Computed values

formula & symmetry & theory & unit-cell volume [Å³] & number of atoms in the cell \\
\hline
Cs$_{2}$Np$_{3}$O$_{8}$(SeO$_{3}$)$_{2}$ & P-1 & r2SCAN & 408.0 & 21 \\